Task: estimate the PET-OMAD-S (machine-learned potential) result for PtSn4-type IrSn$_4$.
Answer: unit cell volume 454.0 Å³ and number of formula units Z 4

Task: estimate the DFT (PBEsol) result for trigonal BaLuP$_2$O$_8$ in P$\bar{3}$m1.
Answer: unit cell volume (Z = 1) 186.1 Å³